BaPd3Sn2 [P6/mmm] by r²SCAN → Ba-5d N(E_F) per eV per Ba atom 1.23, Pd-4d N(E_F) per eV per Pd atom 0.23, Sn-5s N(E_F) per eV per Sn atom 0.094, Sn-5p N(E_F) per eV per Sn atom 0.51